* Y8Sn3SbTe4 (space group R-3m): r²SCAN+rVV10 4d orbital population per Y atom (occupied states) 2.0, barycentre of the filled part of the Y 4d band referenced to the Fermi energy -2.74 eV, 5s orbital population per Sn atom (occupied states) 1.4, barycentre of the filled part of the Sn 5s band referenced to the Fermi energy -7.34 eV, 5p orbital population per Sn atom (occupied states) 3.3, barycentre of the filled part of the Sn 5p band referenced to the Fermi energy -1.68 eV
* SrCdP4O12 (space group P21/c): r2SCAN meta-GGA 4d orbital population per Cd atom (occupied states) 10, centroid of the occupied Cd 4d PDOS (E_VBM = 0) -5.36 eV, 3p orbital population per P atom (occupied states) 1.1, centroid of the occupied P 3p PDOS (E_VBM = 0) -5.52 eV, 2p orbital population per O atom (occupied states) 5.1, centroid of the occupied O 2p PDOS (E_VBM = 0) -2.67 eV